{"compound": "TaWO5", "space_group": "No. 15", "method": "GW (G0W0@r2SCAN)", "renormalisation factor Z at the valence-band maximum": 0.75, "CBM quasiparticle weight Z": 0.78}